Simulation summary

Compound  Symmetry  Method  Modulus of elasticity in shear [GPa]  E-modulus [GPa]  Poisson ratio  Density [g/cm3]  Inverse volume compressibility [GPa]  Elastic anisotropy index Aᵁ
Bi4Pt3Rh  P2/m  DFT-r2SCAN  34.4  94.3  0.37  14  119  0.40